We ran diffusion Monte Carlo on cohesion (with LDA's fixed nodes, against r2SCAN) on PON (space group I212121) and found that its correction by diffusion Monte Carlo to the cohesive energy is -0.05 eV per atom.